Calculated properties

## CdZnTe2 (I-42d)
PBEsol, with HSE06's band energies results
hole mobility weighted by the density-of-states effective mass to the power 3/2: 72 cm2/V·s
ab-plane hole mobility μ_h for tetragonal, trigonal or hexagonal symmetry: 150 cm2/V·s